First-principles data

Within r²SCAN+rVV10, NpPo (R-3m) is found to have a cohesive energy of 4.53 eV/atom, a states at Fermi level of 0.92 per eV per atom, an unenhanced Sommerfeld coefficient of 4.34 mJ/(mol K²), a density of 11.07 g/cm³ and a formation energy with spin-orbit coupling of -0.636 eV/atom.

Mn5Nb6Ru (Immm) was studied in r²SCAN, where its cohesive energy equals 5.12 eV/atom, its states at Fermi level equals 0.32 per eV per atom, its unenhanced Sommerfeld coefficient equals 9.2 mJ/(mol K²) and its density equals 8.91 g/cm³.

Within r²SCAN, BiIn5 (C2/m) is found to have a cohesive energy of 2.37 eV/atom, a states at Fermi level of 0.49 per eV per atom, an unenhanced Sommerfeld coefficient of 6.96 mJ/(mol K²), a density of 7.72 g/cm³ and a formation energy with spin-orbit coupling of 0.008 eV/atom.

BaCa3Sr12 (P4/mmm) was studied in r²SCAN, where its cohesive energy equals 1.85 eV/atom, its states at Fermi level equals 0.84 per eV per atom, its unenhanced Sommerfeld coefficient equals 31.5 mJ/(mol K²) and its density equals 2.48 g/cm³.

Within r²SCAN, V3Zn4 (P21/m) is found to have a cohesive energy of 2.88 eV/atom, a states at Fermi level of 0.42 per eV per atom, an unenhanced Sommerfeld coefficient of 6.93 mJ/(mol K²) and a density of 7.08 g/cm³.

Within r²SCAN, GaIn14Zn (Cmmm) is found to have a cohesive energy of 2.33 eV/atom, a states at Fermi level of 0.44 per eV per atom, an unenhanced Sommerfeld coefficient of 16.8 mJ/(mol K²) and a density of 7.22 g/cm³.

Mn2FeIr (I4/mmm) was studied in r²SCAN, where its cohesive energy equals 4.79 eV/atom, its states at Fermi level equals 0.62 per eV per atom, its unenhanced Sommerfeld coefficient equals 5.80 mJ/(mol K²), its density equals 11.26 g/cm³ and its formation energy with spin-orbit coupling equals -0.231 eV/atom.

Within r²SCAN+rVV10, AuI6Np (C2/m) is found to have a cohesive energy of 2.85 eV/atom, a states at Fermi level of 0.24 per eV per atom, an unenhanced Sommerfeld coefficient of 4.56 mJ/(mol K²), a density of 6.24 g/cm³ and a formation energy with spin-orbit coupling of -0.650 eV/atom.

Within r²SCAN, In3Sn (P4/mmm) is found to have a cohesive energy of 2.56 eV/atom, a states at Fermi level of 0.47 per eV per atom, an unenhanced Sommerfeld coefficient of 4.48 mJ/(mol K²), a density of 7.24 g/cm³ and a formation energy with spin-orbit coupling of 0.060 eV/atom.

Within r²SCAN, BFe4Gd (P6/mmm) is found to have a cohesive energy of 4.97 eV/atom, a states at Fermi level of 0.39 per eV per atom, an unenhanced Sommerfeld coefficient of 5.52 mJ/(mol K²) and a density of 8.18 g/cm³.

In4MgPt (I4/mcm) was studied in r²SCAN, where its cohesive energy equals 3.20 eV/atom, its states at Fermi level equals 0.39 per eV per atom, its unenhanced Sommerfeld coefficient equals 5.46 mJ/(mol K²), its density equals 8.50 g/cm³ and its formation energy with spin-orbit coupling equals -0.363 eV/atom.

Within r²SCAN, Mn6Nb7 (R-3m) is found to have a cohesive energy of 4.97 eV/atom, a states at Fermi level of 0.95 per eV per atom, an unenhanced Sommerfeld coefficient of 29.2 mJ/(mol K²) and a density of 7.98 g/cm³.

CeAm2Po3 (Immm) was studied in r²SCAN+rVV10, where its cohesive energy equals 4.20 eV/atom, its states at Fermi level equals 0.62 per eV per atom, its unenhanced Sommerfeld coefficient equals 8.76 mJ/(mol K²), its density equals 9.74 g/cm³ and its formation energy with spin-orbit coupling equals -1.213 eV/atom.

FeMnNbTi (P4mm) was studied in r²SCAN, where its cohesive energy equals 4.83 eV/atom, its states at Fermi level equals 0.31 per eV per atom, its unenhanced Sommerfeld coefficient equals 2.96 mJ/(mol K²) and its density equals 7.65 g/cm³.

Al2NV3 (P4_132) was studied in r²SCAN, where its cohesive energy equals 5.04 eV/atom, its states at Fermi level equals 0.39 per eV per atom, its unenhanced Sommerfeld coefficient equals 5.58 mJ/(mol K²) and its density equals 5.13 g/cm³.

Within r²SCAN, In5Zn (P-6m2) is found to have a cohesive energy of 2.18 eV/atom, a states at Fermi level of 0.43 per eV per atom, an unenhanced Sommerfeld coefficient of 6.00 mJ/(mol K²) and a density of 7.19 g/cm³.